DFT results

Compound	Space group	System	Method	Remark	Result
Zn2SeS	P-4m2	Zn vacancy, in the growth that favours it most	r²SCAN with HSE06 band edges	-	formation energy (charge +2, Fermi level at VBM) 1.77 eV; formation energy (charge +1, Fermi level at VBM) 2.86 eV; formation energy (charge 0, Fermi level at VBM) 2.22 eV; formation energy (charge -1, Fermi level at VBM) 2.66 eV; formation energy (charge -2, Fermi level at VBM) 3.93 eV
Sn in place of Si at the interface of ScSi(010) on Si(001)	-	1.69×10¹⁴ per cm²	r2SCAN	the Fermi level reaches a band edge; an idealized interface; this method failed its lab check	n-type SBH -0.04 eV; hole barrier height 0.82 eV